Simulation summary

At the DD-RSH-CAM level, Mg-site Li (Li(Mg)) in MgCd4Te5 (I-4m2) (remark: further charges may be stable) shows a transition level above valence band (+1/-1) of 0.25 eV and a transition level below conduction band (+1/-1) of 2.05 eV.
At the HSE06 hybrid DFT level, O-site F (F(O)) in alpha-niobium(IV) oxide (site 16f at 0.12 0.02 0.75) (remark: The perfect crystal gains by a distortion that a defect or a carrier set off in another calculation, so it is probably unstable at 0 K, and these numbers are for the undistorted form) shows a transition level above valence band (+1/0) of 1.10 eV and a transition level below conduction band (+1/0) of 0.39 eV.
At the DD-RSH-CAM level, Te-site N (N(Te)) in BaGaAlTe4 (P4/nbm) (remark: further charges may be stable) shows a transition level above valence band (0/-1) of 0.70 eV and a transition level below conduction band (0/-1) of 1.30 eV.
At the HSE06 hybrid DFT level, Zn-site Mn (Mn(Zn)) in ZnInGaO4 (IGZO) (R3m) shows a transition level above valence band (+3/+2) of 0.38 eV, a transition level below conduction band (+3/+2) of 2.65 eV, a transition level above valence band (+2/+1) of 0.64 eV, a transition level below conduction band (+2/+1) of 2.38 eV, a transition level above valence band (+1/0) of 2.10 eV and a transition level below conduction band (+1/0) of 0.93 eV.
According to r²SCAN with HSE06 band edges, interstitial Ge (Ge(i)) in post-titanite CaGe2O5 (remark: further charges may be stable) has a transition level above valence band (+4/+2) of 2.60 eV, a transition level below conduction band (+4/+2) of 2.28 eV, a transition level above valence band (+2/0) of 3.56 eV and a transition level below conduction band (+2/0) of 1.31 eV.
According to r²SCAN+rVV10 with HSE06 band edges, Se-site Sb (Sb(Se)) in BaAsSe3 (P21/c) (site 4e at 0.36 0.5 0.27) (remark: further charges may be stable) has a transition level above valence band (+2/0) of 0.71 eV, a transition level below conduction band (+2/0) of 1.70 eV, a transition level above valence band (0/-1) of 1.25 eV and a transition level below conduction band (0/-1) of 1.17 eV.
At the r²SCAN with HSE06 band edges level, interstitial Cu (Cu(i)) in MgCuAs (P4/nmm) shows a transition level above valence band (+1/0) of 0.22 eV and a transition level below conduction band (+1/0) of 0.01 eV.
According to DD-RSH-CAM, Se on P's site in CuAl3P2Se2 (P-4m2) (remark: further charges may be stable) has a transition level above valence band (+1/-1) of 2.31 eV and a transition level below conduction band (+1/-1) of 0.09 eV.
According to r²SCAN with HSE06 band edges, La on Ca's site in SrCaSi (Pnma) (remark: further charges may be stable) has a transition level above valence band (+1/0) of 0.85 eV and a transition level below conduction band (+1/0) of 0.01 eV.
At the r²SCAN+rVV10 with HSE06 band edges level, interstitial Y (Y(i)) in Y4GeTe4 (C2/m) (remark: further charges may be stable; Its formation energy is below zero at every Fermi level, so either the crystal takes up this defect in bulk, or a competing phase that would limit it isn't listed) shows a transition level above valence band (+3/+2) of 0.10 eV, a transition level below conduction band (+3/+2) of 0.07 eV, a transition level above valence band (+2/+1) of 0.14 eV, a transition level below conduction band (+2/+1) of 0.03 eV, a transition level above valence band (+1/0) of 0.17 eV and a transition level below conduction band (+1/0) of 0.01 eV.
At the HSE06 hybrid DFT level, Zn on Cu's site in Cu2MgSiTe4 (I-42m) (remark: further charges may be stable) shows a transition level above valence band (+1/0) of 1.52 eV and a transition level below conduction band (+1/0) of 0.04 eV.
According to DD-RSH-CAM, O-site Se (Se(O)) in anatase titanium(IV) oxide (I41/amd) (remark: further charges may be stable) has a transition level above valence band (+2/0) of 3.13 eV and a transition level below conduction band (+2/0) of 1.51 eV.
At the HSE06 hybrid DFT level, an O vacancy defect (v(O)) in orthorhombic bismuth metasilicate (Cmc21) (site 8b at 0.25 0.49 0.22) (remark: further charges may be stable) shows a transition level above valence band (+2/0) of 2.58 eV and a transition level below conduction band (+2/0) of 1.45 eV.
At the r²SCAN+rVV10 with HSE06 band edges level, a Te vacancy defect (v(Te)) in Y2Te3 (diyttrium tritelluride) (R-3m) (site 6c at 0 0 0.22) (remark: further charges may be stable) shows a transition level above valence band (+2/+1) of 0.68 eV, a transition level below conduction band (+2/+1) of 0.83 eV, a transition level above valence band (+1/0) of 1.34 eV and a transition level below conduction band (+1/0) of 0.17 eV.
According to r²SCAN with HSE06 band edges, O-site F (F(O)) in NASICON-type NaHf2(AsO4)3 (site 36f at 0.02 0.18 0.92) (remark: further charges may be stable) has a transition level above valence band (+1/-1) of 3.06 eV and a transition level below conduction band (+1/-1) of 3.14 eV.
At the HSE06 hybrid DFT level, Se-site F (F(Se)) in Ge4Se9 (Pca21) (site 4a at 0.15 0.34 0.48) shows a transition level above valence band (+1/0) of 1.16 eV, a transition level below conduction band (+1/0) of 1.19 eV, a transition level above valence band (0/-1) of 1.19 eV and a transition level below conduction band (0/-1) of 1.17 eV.